| Compound | Space group | Functional | States at the Fermi level per eV per atom of its element (Sc 3d) | States at the Fermi level per eV per atom of its element (Pd 4d) | States at the Fermi level per eV per atom of its element (Si 3p) |
|---|---|---|---|---|---|
| scandium palladium silicide (Sc2PdSi3) | No. 191 | r²SCAN | 0.84 | 0.17 | 0.18 |